compound & symmetry & case & method & remark & result & experimental value \\
\hline
Au5Hg2P6 & C2/m & - & r2SCAN+rVV10 & - & bulk elastic modulus 90 GPa & - \\
Sr₃CaPt & Pm3̄m & - & DFT (r2SCAN) & - & hyperbolic bandwidth 0.00 eV; chroma √(a*² + b*²) 34; CIE L* 85; a* -8; CIELAB yellow-blue coordinate b* 33; plasma energy (minimum over polarisation directions) 2.97 eV & - \\
MoSb₂O₆ & Fmm2 & - & hybrid DFT (HSE06) & - & calculated band gap 3.2 eV & - \\
LaPd₂Ga₂ & I4/mmm & - & r2SCAN+SOC & doubtful: it includes the strain energy of another functional's geometry & formation enthalpy -0.8 eV atom⁻¹ & - \\
ZnSe:Li ([Li] = 10^16 cm⁻³, growth temperature 650 °C, anion share 1) & - & - & VASP (PBEsol) & - & log10 of the free hole concentration p in cm⁻³ 17.04; log10 of the compensating charge concentration in cm⁻³ 13.1; supersaturation expressed as a chemical potential difference -1.09 eV & - \\
Pt₂BeAl₂ & P3̄m1 & - & DFT (r2SCAN) & - & cell volume per atom 15 Å^3/atom & - \\
La₄N₃ & Pm3̄m & - & DFT (r2SCAN) & - & crystallographic density D_x 6.77 g/cm³; ΔE vs. competing phases 51 meV atom⁻¹; cohesive energy 5.58 eV atom⁻¹; N(E_F) 0.31 per eV per atom & - \\
Ba₅Ga₂Se₈ & Cmce & - & hybrid DFT (HSE06) & - & calculated band gap 2.9 eV & - \\
romarchite (tin(II) oxide) & - & 2D sheet, thickness of 2 layers & rev-vdW-DF2 & - & cleavage energy 0.4 J m⁻² & - \\
Sb₂TeS₂ & - & 2D sheet & DFT (LDA) & - & formation enthalpy -0.1 eV atom⁻¹ & - \\
Ge3Si & P-4m2 & - & DFT (r2SCAN) & - & formation enthalpy 0.0 eV atom⁻¹ & - \\
CaGa₂SiO₆ & C2 & - & DD-r2SCANH with spin-orbit coupling & - & calculated band gap 6.9 eV & - \\
Mn₃Br₅ & Pm & - & r2SCAN+U & - & calculated E_g (direct) 2.06 eV & - \\
WMoN & R3m & - & DFT (r2SCAN) & - & bulk resistivity at room temperature 35 micro-ohm cm & - \\
CaCu₃Zn₂ & Cccm & - & DFT (r2SCAN) & - & magnetic moment 0.0 μ_B/atom & - \\
Mg₅InGa & Ima2 & - & DFT (r2SCAN) & - & crystallographic density D_x 3.37 g/cm³; ΔE vs. competing phases 9 meV atom⁻¹; cohesive energy 2.09 eV atom⁻¹; N(E_F) 0.35 per eV per atom & - \\
Cs₄P₂O₇ & R3m & - & DFT (r2SCAN) & - & calculated E_g (direct) 4.53 eV & - \\
Rh₅Zn₂SiB₂ & P4/mbm & - & a learned potential, Reuss's bound at 300 K, on a structure that the potential relaxed and DFT didn't & - & Reuss bulk modulus at 300 K from a machine-learning interatomic potential 227.5 GPa & - \\
Lu3Zr2Bi3 & P63/mcm & - & DFT-PBE & - & formation enthalpy -0.5 eV atom⁻¹ & - \\
hcp metallic silver & - & - & PBE+D3 & - & calculated band gap 0.0 eV & Ag (phase not stated): band gap = 0 eV (a metal, no gap) \\
InS & P-6m2 & sheet, 3 layers & rev-vdW-DF2 & - & cleavage energy 0.3 J m⁻² & - \\
BiPa₂SbO₈ & I4̄m2 & - & DFT (r2SCAN) & - & crystallographic density D_x 9.49 g/cm³; ΔE vs. competing phases 62 meV atom⁻¹; cohesive energy 6.13 eV atom⁻¹ & - \\
Ba₃NbN₃ & P6₃/m & - & r2SCAN+rVV10 & - & calculated E_g (direct) 0.68 eV & - \\
Rb₂TlSbI₆ & P1̄ & - & r2SCAN+rVV10 & - & formation enthalpy -1.0 eV atom⁻¹ & - \\